compound, space group, method, result
rhombohedral C₂SiTa, "R3m, rhombohedral", PET-OMAD-S (machine-learned potential), "volume of the unit cell (hexagonal axes, 12 atoms) 146.4 Å³; volume per atom 12.20 Å³"
monoclinic BiCaO₅P, "P2₁/c, monoclinic", r2SCAN+rVV10, volume of the unit cell 465.0 Å³; number of formula units Z 4; volume per atom 14.53 Å³
ScHf5, Cm, r2SCAN meta-GGA, volume of the unit cell (12 atoms) 270.4 Å³
ScRh2Cd, Fm-3m, r2SCAN meta-GGA, volume of the unit cell (Z = 4) 260.5 Å³
hexagonal MgN₄V₃, "P6₃/mmc, hexagonal", r2SCAN meta-GGA, volume of the unit cell 139.7 Å³; number of formula units Z 2
orthorhombic Al₁₀Au₃Cu₂Pt, "Amm2, orthorhombic", r2SCAN meta-GGA, volume of the unit cell (32 atoms) 495.1 Å³
CuCr2O4, I41/amd, HSE06 hybrid DFT, volume of the unit cell (Z = 4) 286.2 Å³
trigonal Al₆CoCu₃, "P3m1, trigonal", r2SCAN meta-GGA, volume of the unit cell 141.6 Å³; number of formula units Z 1
rhombohedral BBe₄Ni, "R3m, rhombohedral", r2SCAN meta-GGA, volume of the unit cell (hexagonal axes) 135.4 Å³; number of formula units Z 3
rhombohedral Hg₂S₃SeZn₂, "R3m, rhombohedral", PET-MAD-S 1.6+D3(BJ) (machine-learned potential), volume of the unit cell (hexagonal axes) 555.5 Å³; number of formula units Z 3
orthorhombic CHfNZr, "Pmm2, orthorhombic", r2SCAN+D3(BJ)-ATM+SOC, volume of the unit cell 97.62 Å³; number of formula units Z 2; volume per atom 12.20 Å³
trigonal NTa₂Zn₄, "P312, trigonal", r2SCAN meta-GGA, volume of the unit cell (21 atoms) 284.8 Å³